[PET-OMat-S (machine-learned potential)] Mo3Cr5 [P4/mmm, no. 123]: cell volume V = 105.8 Å³, number of atoms in the cell = 8
[DFT-PBEsol] Ba2MgSO6 [Fm-3m, no. 225]: unit cell volume (40 atoms) = 474.4 Å³
[hybrid DFT (HSE06)] Sr2PtZn3 [R-3m, no. 166]: unit cell volume (hexagonal axes, 18 atoms) = 391.9 Å³, volume per atom = 21.77 Å³
[DFT (r2SCAN)] La4AuAg2In [R-3m]: volume of the unit cell (hexagonal axes, 24 atoms) = 677.7 Å³
[DFT-PBE] calcite-type AlBO3 [R-3c]: unit cell volume (hexagonal axes, 30 atoms) = 245.1 Å³
[DFT (r2SCAN)] TiVF6 [Fm-3m, no. 225]: volume of the unit cell = 471.7 Å³, number of atoms in the cell = 32
[DFT (r2SCAN)] EuMg2Sb2 [P-3m1, no. 164]: volume of the unit cell (5 atoms) = 146.6 Å³
[MACE-MPA-0 (machine-learned potential)] AgZn2GaS4 [Ama2, no. 40]: conventional cell volume (32 atoms) = 682.0 Å³
[DFT-PBE] MgCd2HgSe4 [Pmm2, no. 25]: conventional cell volume = 234.3 Å³, number of atoms in the cell = 8
[DFT (r2SCAN)] L12 NbRh3: unit cell volume (Z = 1) = 57.79 Å³
[DFT (LDA)] zinc-blende CdTe [F-43m]: unit cell volume = 264.9 Å³, number of atoms in the cell = 8, volume per atom = 33.11 Å³
[DFT-PBEsol] CoCuIn3 [P3m1]: unit cell volume = 88.90 Å³, number of formula units Z = 1